Calculated properties

| crystal | space group | functional | remark | result |
|---|---|---|---|---|
| Ca₃HfNa₂O₆ | C2/m | r2SCAN | - | volume of the conventional unit cell 308.9 Å³; number of formula units Z 2 |
| MnPt₂Si | Cmcm | r2SCAN | - | cell volume V (16 atoms) 238.6 Å³; volume per atom 14.91 Å³ |
| GeNiZn | P4/nmm | PBEsol | - | unit cell volume (Z = 2) 83.15 Å³ |
| Ag₂Li₂Pd | I4/mmm | r2SCAN | - | cell volume V 147.2 Å³; number of atoms in the cell 10 |
| fluorite-type CoSi₂ | - | PET-MAD-S 1.6 (machine-learned potential) | - | unit cell volume (12 atoms) 149.7 Å³ |
| C₂CoGd | Cc | PBEsol | - | unit-cell volume (Z = 4) 191.2 Å³; volume per atom 11.95 Å³ |
| InO₄V | I4₁/a | PBEsol | - | conventional cell volume (24 atoms) 261.1 Å³; volume per atom 10.88 Å³ |
| TcTi₃ | Immm | r2SCAN | - | unit cell volume (Z = 2) 128.6 Å³ |
| GaInN₄Zn₃ | Pm | r2SCAN | - | unit cell volume 894.2 Å³; number of atoms in the cell 72 |
| GaNiTb | Pnma | PBE | - | unit cell volume (12 atoms) 217.1 Å³; volume per atom 18.09 Å³ |
| As₅HfLa₄ | I4 | r2SCAN+rVV10 | - | volume of the unit cell (20 atoms) 542.2 Å³; volume per atom 27.11 Å³ |
| RuSi₂Zr₂ | P4/mbm | r2SCAN | - | unit cell volume (Z = 2) 166.5 Å³ |
| PtV₇ | Im3̄m | r2SCAN | - | volume of the conventional unit cell 213.4 Å³; number of atoms in the cell 16 |
| Ge₂Ta | Fddd | MS2 | - | unit cell volume 379.3 Å³; number of formula units Z 8 |
| Rb2Hg(CN)4 | Fd-3m | r2SCAN+rVV10 | - | volume of the unit cell (Z = 8) 2252 Å³ |
| CCrN₂V₂ | P3m1 | r2SCAN | - | unit-cell volume 50.52 Å³; number of atoms in the cell 6 |
| Pd₄SnY₂ | R3̄m | PET-OMat-S (machine-learned potential) | - | unit cell volume (hexagonal axes, 21 atoms) 427.7 Å³ |
| CsGdHgSe₃ | Cmcm | vdW-DF3-opt2 | - | unit-cell volume 746.4 Å³; number of formula units Z 4; volume per atom 31.10 Å³ |
| Zr6AlSiC4 | P-6m2 | PBEsol | - | volume of the conventional unit cell 182.5 Å³; number of formula units Z 1; volume per atom 15.20 Å³ |
| CdMg₃PbSeTe₄ | Cm | r2SCAN | - | volume of the conventional unit cell (Z = 2) 700.6 Å³; volume per atom 35.03 Å³ |
| AgBa₂CCo | P4/mmm | HSE12s+SOC | doubtful: the cells may be in different spin or electronic states, so their differences needn't come from the stated change | unit cell volume (Z = 1) 131.2 Å³ |
| C₁₈H₁₀Cr₂O₆ | P2₁/c | r2SCAN+rVV10 | - | volume of the unit cell 762.5 Å³; number of atoms in the cell 72 |
| Co₅Si | P2/m | MACE-MPA-0 (machine-learned potential) | - | volume of the unit cell 64.35 Å³; number of atoms in the cell 6; volume per atom 10.72 Å³ |
| Zn(C2NF3)2(AsF6)2 | P21/c | r2SCAN+rVV10 | - | conventional cell volume (Z = 2) 706.3 Å³ |
| GeLa₂Pt | P2₁/m | r2SCAN | - | volume of the conventional unit cell (8 atoms) 214.0 Å³ |
| AlO₄Ta | P4̄m2 | PBE | - | cell volume V 60.59 Å³; number of formula units Z 1 |
| K5AgAs2 | R-3m | PET-OMat-S+D3(BJ) (machine-learned potential) | - | volume of the conventional unit cell (hexagonal axes) 753.3 Å³; number of atoms in the cell 24; volume per atom 31.39 Å³ |
| AuBi₃O₇ | C222₁ | r2SCAN | - | conventional cell volume (44 atoms) 638.9 Å³ |
| Mn₁₁N₁₄W₃ | C2 | r2SCAN | - | unit cell volume (56 atoms) 683.8 Å³ |
| LiCa2AgCl6 | R3 | vdW-DF | - | conventional cell volume (hexagonal axes) 795.6 Å³; number of atoms in the cell 30 |
| CsDyS₄Si | P2₁2₁2₁ | r2SCAN | - | unit cell volume 759.9 Å³; number of atoms in the cell 28 |
| GaK | Pnma | r2SCAN | - | volume of the unit cell (Z = 4) 287.3 Å³ |